DFT results

Compound  Space group  System  experimental value  Functional  Remark  Result
MnTiSb2O8  Cmmm  (130)-oriented surface, top layer a half-occupied layer of Sb, then 2 O, from the bulk band edges  -  HSE06  -  CBM depth below vacuum 4.17 eV
Nb5SnB2  I4/mcm  -  -  r2SCAN  -  resistivity–mean free path product along the worst axis 22.8 ×10⁻¹⁶ Ω m²
KLi3O2  P21/c  -  -  r2SCAN  -  computed lowest direct bandgap 3.92 eV
Sc6IrPd5  Cmmm  -  -  r2SCAN  -  K0 129 GPa
C7H9NO6S  P-1  -  -  r2SCAN+rVV10 shifted to the HSE06 gap  -  photon energy at which the direct absorption coefficient reaches 1 μm⁻¹ 4.41 eV; computed energy difference ΔE (absorption onset minus band gap) 0.13 eV; photon energy at which the direct absorption coefficient reaches 10 μm⁻¹ 4.78 eV; direct-transition absorption coefficient α(589 nm) 0.00 per μm; ideal solar cell efficiency for a 0.5 μm thick absorber with direct absorption only 0.0 %
cinnabar (HgS)  P3_221  +1.6% (11-20) biaxial strain, out-of-plane dimension fixed  -  HSE06+D3(BJ)  -  min. optical phonon freq. at Γ (imag. as negative) 32.27 cm-1
YBiO4  P2/c  point defect O_i, Δμ from equilibrium with the host's decomposition products  -  r2SCAN with HSE06 band edges  -  formation energy (charge +2, Fermi level at VBM) -0.65 eV; formation energy (charge +1, Fermi level at VBM) 0.69 eV; formation energy (charge 0, Fermi level at VBM) 1.81 eV; formation energy (charge -1, Fermi level at VBM) 4.10 eV; formation energy (charge -2, Fermi level at VBM) 6.72 eV
pseudowollastonite-type SrSiO3  -  point defect La_Sr, 8f site at (0.09, 0.24, 0.5), most favorable growth conditions for the defect  -  r2SCAN with HSE06 band edges  further charges may be stable  energy of defect formation with the Fermi level at the gap centre -1.02 eV
CS2  P4_2/mnm  -  CS2 (phase not stated): density 1.5539 g/cm³ (157.5 K)  HSE06+D3  -  ρ 1.358 g/cm^3; mean nearest-neighbour (NN) spacing 1.541 Å; lattice parameter along the a axis 5.448 Å; lattice constant c 6.275 Å; average S-site bond length (first coordination sphere) 1.541 Å
HfCrMn  Imma  -  -  r2SCAN  metallic, and in good metals electrons carry most of the heat  Pugh's ratio B/G 1.20; longitudinal acoustic velocity 4.52 km/s; shear sound velocity 2.84 km/s; mean sound velocity vm 3.13 km/s; characteristic Debye temperature Θ 370 K; amorphous limit of the lattice thermal conductivity 0.90 W/mK
FeNi2ZnN  P4/mmm  -  -  r2SCAN  -  nearest-neighbour bond length d(Fe–N) 1.88 Å; nearest-neighbour bond length d(Ni–N) 1.88 Å; nearest-neighbour bond length d(Ni–Zn) 2.66 Å
HfSe2/Mo0.75W0.25Se2 heterobilayer  -  -  -  r2SCAN+rVV10 with HSE06 band edges  -  ΔEc (HfSe2 relative to Mo0.75W0.25Se2) -0.962 eV
BiAs3  Pmm2  -  -  r2SCAN+rVV10  -  imaginary part of the dielectric constant due to interband transitions at 0.5 eV 79; imaginary part of the dielectric constant due to interband transitions at 0.75 eV 63; imaginary part of the dielectric constant due to interband transitions at 1 eV 49; imaginary part of the dielectric constant due to interband transitions at 1.25 eV 44; imaginary part of the dielectric constant due to interband transitions at 1.5 eV 35; imaginary part of the dielectric constant due to interband transitions at 2 eV 29
Mg4RhNi  I422  -  -  MACE-MPA-0 (machine-learned potential)  -  ΔHf -0.30 eV per atom
HfTe  I4_1md  shear strain of +2.25% between the [110] and [001] directions  -  MACE-MPA-0 (machine-learned potential)  -  min. optical phonon freq. at Γ (imag. as negative) 84.52 cm-1
LaPd2Ag  Pmmn  -  -  r2SCAN  -  ΔHf -0.58 eV per atom